Calculated properties

| Compound | Symmetry | Theory | Result |
|---|---|---|---|
| YLuH2O2S2 | Pm | PBEsol | volume of the conventional unit cell (8 atoms) 117.0 Å³; volume per atom 14.62 Å³ |
| TiMoGe | Pmmn | r²SCAN | volume of the conventional unit cell (Z = 2) 95.16 Å³ |
| VMnFeSn | F-43m | PBEsol | volume of the conventional unit cell (16 atoms) 205.8 Å³ |
| CsTl2MoBr6 | P21/c | r²SCAN+U+rVV10 | volume of the conventional unit cell 695.2 Å³; number of atoms in the cell 20 |
| Ca2MgO3 | Immm | rigid-ion Morse (force field) | volume of the conventional unit cell (Z = 2) 148.0 Å³ |
| CuPt-ordered In2AsSb | R3m | PBEsol | volume of the conventional unit cell (hexagonal axes) 377.0 Å³; number of atoms in the cell 12 |
| Ti2AuZn | I4/mmm | vdW-DF3-opt1 | volume of the conventional unit cell (Z = 2) 124.6 Å³ |
| Ca4N2Se | Cmcm | PBEsol | volume of the conventional unit cell (28 atoms) 540.6 Å³ |
| Mn3GaN | Pm-3m | PBE | volume of the conventional unit cell (5 atoms) 53.57 Å³ |
| ScPt2Zn | P4/mmm | optB88-vdW | volume of the conventional unit cell (Z = 1) 65.23 Å³ |
| Ca2Rh2Si | C2/c | r²SCAN | volume of the conventional unit cell 402.0 Å³; number of formula units Z 4 |
| Cs5AgSe3 | P-62m | PBE | volume of the conventional unit cell (9 atoms) 429.2 Å³ |
| SnIn | C2/m | PBE+D3(BJ) | volume of the conventional unit cell (Z = 2) 105.8 Å³ |
| Na8Bi3Nb4SbO24 | R3 | r²SCAN | volume of the conventional unit cell (hexagonal axes) 1614 Å³; number of atoms in the cell 120; volume per atom 13.45 Å³ |
| LaPt4Zn6 | P-6m2 | r²SCAN | volume of the conventional unit cell (11 atoms) 186.1 Å³; volume per atom 16.92 Å³ |
| jamesonite Pb4FeSb6S14 | - | PBE | volume of the conventional unit cell (50 atoms) 1264 Å³ |
| Hf2PdSb3 | P-4m2 | BLYP | volume of the conventional unit cell 143.1 Å³; number of formula units Z 1 |
| BaRhAl | Pnma | r²SCAN | volume of the conventional unit cell 309.6 Å³; number of formula units Z 4; volume per atom 25.80 Å³ |
| NaAlO2 | P63/mmc | r²SCAN | volume of the conventional unit cell (8 atoms) 88.67 Å³ |
| Sc2In3YN6 | P3m1 | SevenNet-l3i5 (machine-learned potential) | volume of the conventional unit cell (Z = 1) 154.1 Å³; volume per atom 12.84 Å³ |
| Ag2SiSeTe2 | Cmc21 | MACE-MPA-0 (machine-learned potential) | volume of the conventional unit cell (24 atoms) 709.4 Å³ |
| NdZnAsO | R-3m | HSE06 | volume of the conventional unit cell (hexagonal axes) 452.2 Å³; number of formula units Z 6 |
| InGaSe3 | P63/mmc | PBE | volume of the conventional unit cell 258.6 Å³; number of atoms in the cell 10 |
| Tb2Zn2Ga3 | Cmcm | r²SCAN | volume of the conventional unit cell 551.6 Å³; number of formula units Z 4; volume per atom 19.70 Å³ |